{"compound": "tetragonal La2MgAu3Sn4", "space_group": "P-4m2, no. 115", "method": "DFT (r2SCAN)", "energy above hull [meV/atom]": 55, "cohesive energy [eV/atom]": 3.95, "states at Fermi level [per eV per atom]": 0.35, "unenhanced Sommerfeld coefficient [mJ/(mol K²)]": 8.2, "density [g/cm³]": 9.20, "formation energy with spin-orbit coupling [eV/atom]": -0.673}
{"compound": "hexagonal BaPd6In4", "space_group": "P-6m2, no. 187", "method": "DFT (r2SCAN)", "energy above hull [meV/atom]": 76, "cohesive energy [eV/atom]": 3.87, "states at Fermi level [per eV per atom]": 0.41, "unenhanced Sommerfeld coefficient [mJ/(mol K²)]": 10.6, "density [g/cm³]": 9.28}
{"compound": "CaSO4", "space_group": "P21/c", "method": "a learned potential, harmonic, on a structure that the potential relaxed and DFT didn't", "vibrational entropy at 298 K by a learned potential [J/(mol K)]": 108.0, "experimental value": "CaSO4 (insoluble form, Cmcm): standard entropy = 106.7 J/(mol K) (298 K)"}
{"compound": "monoclinic CoGe2", "space_group": "C2/m, no. 12", "system": "(100) facet, 3.6-Å-thick slab", "method": "PBEsol+DMFT", "electronic heat capacity coefficient γ [mJ/(mol K²)]": 5.727}
{"compound": "hexagonal Ru3Ir", "space_group": "P63/mmc, no. 194", "method": "PBEsol+DMFT", "electronic heat capacity coefficient γ [mJ/(mol K²)]": 8.392}
{"compound": "tetragonal NaMnAs", "space_group": "P4/nmm, no. 129", "method": "DFT (r2SCAN)", "vibrational entropy (50 K) [J/(mol K)]": 9.0, "vibrational entropy (100 K) [J/(mol K)]": 33.6, "vibrational entropy (200 K) [J/(mol K)]": 75.0, "vibrational entropy (298 K) [J/(mol K)]": 102.6, "vibrational entropy (600 K) [J/(mol K)]": 153.6, "vibrational entropy (1000 K) [J/(mol K)]": 191.4}
{"compound": "tetragonal FeRuRh2", "space_group": "P4/mmm, no. 123", "method": "DFT (r2SCAN)", "energy above hull [meV/atom]": 96, "cohesive energy [eV/atom]": 5.49, "states at Fermi level [per eV per atom]": 0.72, "unenhanced Sommerfeld coefficient [mJ/(mol K²)]": 6.84, "density [g/cm³]": 11.29}
{"compound": "rhombohedral Y2PtSe", "space_group": "R3m, no. 160", "method": "r2SCAN+rVV10", "energy above hull [meV/atom]": 116, "cohesive energy [eV/atom]": 5.97, "states at Fermi level [per eV per atom]": 0.29, "unenhanced Sommerfeld coefficient [mJ/(mol K²)]": 2.72, "density [g/cm³]": 7.61, "formation energy with spin-orbit coupling [eV/atom]": -1.577}